Computed values

In0.125Al0.4375Ga0.4375N/Al0.8125In0.1875N heterojunction (substrate: Mg0.1875Zn0.8125O(0001)); HSE06+SOC; theoretical band gap of In0.125Al0.4375Ga0.4375N: 3.398 eV; theoretical band gap of Al0.8125In0.1875N: 3.665 eV
In0.0625Al0.3125Ga0.625N/GaN heterojunction (substrate: GaN(10−10)); HSE06+SOC; theoretical band gap of In0.0625Al0.3125Ga0.625N: 3.431 eV; theoretical band gap of GaN: 3.222 eV
ZnSe/ZnS0.6875Te0.3125 on ZnSe(001); HSE06+SOC; theoretical band gap of ZnSe: 2.323 eV
La0.5Y0.5Ga0.5Lu0.5O3/LaSc0.5Al0.5O3 heterojunction (substrate: Ca0.5Pb0.5Sn0.5Ti0.5O3(001)); a dielectric-dependent hybrid+SOC; theoretical band gap of La0.5Y0.5Ga0.5Lu0.5O3: 6.645 eV; theoretical band gap of LaSc0.5Al0.5O3: 6.331 eV